Simulation summary

SrLaMnNbO6 (#7) was studied in r2SCAN+U, where its Neel temperature equals 8.1 K, its mean field temperature equals 15 K and its Curie Weiss temperature equals -38 K.
Within r²SCAN, CaRh2As2 (#139) is found to have a Neel temperature of 109 K, a mean field temperature of 158 K, a Curie Weiss temperature of 136 K and a magnon bandwidth of 403 meV.